Computed values

Task: estimate the AM05 result for Ce1 Cl1 Mo1 O4 (space group Pc, No. 7).
Answer: μ_spin(Ce) 0.54 Bohr magnetons and μ_spin(Mo) 0.04 Bohr magnetons